Calculated properties

[r2SCAN+rVV10] PbSnZnSe3 (I4mm): cell volume (Z = 2) = 307.2 Å³
[DFT (r2SCAN)] YGa2N3 (Cmc21): cell volume = 316.8 Å³, number of atoms in the cell = 24
[HSEsol] barium disulfide (C2/c): cell volume (12 atoms) = 342.5 Å³
[vdW-DF-cx] titanium disilicide (Fm-3m): cell volume (12 atoms) = 211.0 Å³, volume per atom = 17.58 Å³
[DFT (PBEsol)] Al6AsN5 (P31m): cell volume (12 atoms) = 143.3 Å³
[PET-OMat-S (machine-learned potential)] hexagonal dicobalt germanide: cell volume (6 atoms) = 69.45 Å³
[DFT (PBEsol)] Cd2SeSO8 (Amm2): cell volume (Z = 2) = 330.7 Å³
[DFT (r2SCAN)] Li2HgBr4 (P-42m): cell volume (Z = 1) = 204.2 Å³
[DFT (r2SCAN)] NbFeGe (P-62m): cell volume = 131.8 Å³, number of atoms in the cell = 9, volume per atom = 14.65 Å³
[r2SCAN+U] Li2Mo3F12 (P21/c): cell volume = 437.6 Å³, number of atoms in the cell = 34
[DFT (r2SCAN)] Cs2KCoH6 (Fm-3m): cell volume = 648.8 Å³, number of atoms in the cell = 40
[vdW-DF3-opt2] AuAg3 (I4/mmm): cell volume (Z = 2) = 137.9 Å³, volume per atom = 17.24 Å³
[r2SCAN+rVV10] Sr3Al2Sb4 (C2/c): cell volume (36 atoms) = 1166 Å³
[PET-OMAD-S+D3(BJ) (machine-learned potential)] Sb4Se3Te3 (Pm): cell volume = 541.7 Å³, number of atoms in the cell = 20, volume per atom = 27.09 Å³
[vdW-DF3-opt1] Mg2CdZnTeSe3 (Pmm2): cell volume = 218.6 Å³, number of atoms in the cell = 8, volume per atom = 27.32 Å³
[DFT (r2SCAN)] ZrPdCu2 (Cmcm): cell volume = 236.2 Å³, number of formula units Z = 4